| crystal | space group | theory | result |
|---|---|---|---|
| LaPdPt₂Al₂ | P3̄m1, no. 164 | r²SCAN | La 5d projected DOS at the Fermi level (states/eV per La atom) 0.65; La 4f projected DOS at the Fermi level (states/eV per La atom) 0.080; Pd 4d projected DOS at the Fermi level (states/eV per Pd atom) 0.15; Pt 5d projected DOS at the Fermi level (states/eV per Pt atom) 0.16; Al 3p projected DOS at the Fermi level (states/eV per Al atom) 0.51 |
| Zr₂V₃W | R3̄m, no. 166 | r²SCAN | Zr 4d projected DOS at the Fermi level (states/eV per Zr atom) 1.14; V 3d projected DOS at the Fermi level (states/eV per V atom) 1.38; W 5d projected DOS at the Fermi level (states/eV per W atom) 0.37 |
| Sr₃NiSn₃ | C2/m, no. 12 | r²SCAN | Sr 4d projected DOS at the Fermi level (states/eV per Sr atom) 0.33; Ni 3d projected DOS at the Fermi level (states/eV per Ni atom) 0.73; Sn 5s projected DOS at the Fermi level (states/eV per Sn atom) 0.026; Sn 5p projected DOS at the Fermi level (states/eV per Sn atom) 0.41 |
| Sr₂LaIr | Amm2, no. 38 | r2SCAN+rVV10 | Sr 4d projected DOS at the Fermi level (states/eV per Sr atom) 0.49; La 5d projected DOS at the Fermi level (states/eV per La atom) 0.40; La 4f projected DOS at the Fermi level (states/eV per La atom) 0.037; Ir 5d projected DOS at the Fermi level (states/eV per Ir atom) 0.15 |
| PtAg₆Au₁₂ | R3̄, no. 148 | r²SCAN | Pt 5d projected DOS at the Fermi level (states/eV per Pt atom) 0.42; Ag 4d projected DOS at the Fermi level (states/eV per Ag atom) 0.049; Au 5d projected DOS at the Fermi level (states/eV per Au atom) 0.089 |
| HfFe₄Al₈ | I4/mmm, no. 139 | r²SCAN | Hf 5d projected DOS at the Fermi level (states/eV per Hf atom) 0.66; Fe 3d projected DOS at the Fermi level (states/eV per Fe atom) 0.72; Al 3p projected DOS at the Fermi level (states/eV per Al atom) 0.15 |
| Ba₁₂Pt₅Au | C2/m, no. 12 | r2SCAN+rVV10 | Ba 5d projected DOS at the Fermi level (states/eV per Ba atom) 0.53; Pt 5d projected DOS at the Fermi level (states/eV per Pt atom) 0.037; Au 5d projected DOS at the Fermi level (states/eV per Au atom) 0.013 |
| Zr₂Cu₃Al | P6₃/mmc, no. 194 | r²SCAN | Zr 4d projected DOS at the Fermi level (states/eV per Zr atom) 1.23; Cu 3d projected DOS at the Fermi level (states/eV per Cu atom) 0.14; Al 3p projected DOS at the Fermi level (states/eV per Al atom) 0.35 |
| BaAuInGa₂ | Imm2, no. 44 | r²SCAN | Ba 5d projected DOS at the Fermi level (states/eV per Ba atom) 0.45; Au 5d projected DOS at the Fermi level (states/eV per Au atom) 0.086; In 5s projected DOS at the Fermi level (states/eV per In atom) 0.070; In 5p projected DOS at the Fermi level (states/eV per In atom) 0.37; Ga 4s projected DOS at the Fermi level (states/eV per Ga atom) 0.058; Ga 4p projected DOS at the Fermi level (states/eV per Ga atom) 0.36 |
| Sc₄PS₃ | I4/mmm, no. 139 | r²SCAN | Sc 3d projected DOS at the Fermi level (states/eV per Sc atom) 0.68; P 3p projected DOS at the Fermi level (states/eV per P atom) 0.060; S 3p projected DOS at the Fermi level (states/eV per S atom) 0.053 |
| RbEuHgSe₃ | Cmcm, no. 63 | r2SCAN+rVV10 | Eu 5d projected DOS at the Fermi level (states/eV per Eu atom) 0.039; Eu 4f projected DOS at the Fermi level (states/eV per Eu atom) 1.77; Hg 5d projected DOS at the Fermi level (states/eV per Hg atom) 0.031; Se 4p projected DOS at the Fermi level (states/eV per Se atom) 0.35 |
| Mn₂Pd₉Au | P4/mmm, no. 123 | r²SCAN | Mn 3d projected DOS at the Fermi level (states/eV per Mn atom) 0.15; Pd 4d projected DOS at the Fermi level (states/eV per Pd atom) 0.92; Au 5d projected DOS at the Fermi level (states/eV per Au atom) 0.14 |
| MgAg2Ga4 | Imm2 | r²SCAN | Ag 4d projected DOS at the Fermi level (states/eV per Ag atom) 0.063; Ga 4s projected DOS at the Fermi level (states/eV per Ga atom) 0.091; Ga 4p projected DOS at the Fermi level (states/eV per Ga atom) 0.42 |
| Fe₃Si (triiron silicide) | Pm3̄m, no. 221 | r²SCAN | Fe 3d projected DOS at the Fermi level (states/eV per Fe atom) 0.47; Si 3p projected DOS at the Fermi level (states/eV per Si atom) 0.31 |
| MoIr₂Si₃ | Pmc2₁, no. 26 | r²SCAN | Mo 4d projected DOS at the Fermi level (states/eV per Mo atom) 1.26; Ir 5d projected DOS at the Fermi level (states/eV per Ir atom) 0.98; Si 3p projected DOS at the Fermi level (states/eV per Si atom) 0.26 |
| GdPdGe | Pmmn, no. 59 | r²SCAN | Gd 5d projected DOS at the Fermi level (states/eV per Gd atom) 0.33; Gd 4f projected DOS at the Fermi level (states/eV per Gd atom) 0.033; Pd 4d projected DOS at the Fermi level (states/eV per Pd atom) 0.17; Ge 4s projected DOS at the Fermi level (states/eV per Ge atom) 0.013; Ge 4p projected DOS at the Fermi level (states/eV per Ge atom) 0.33 |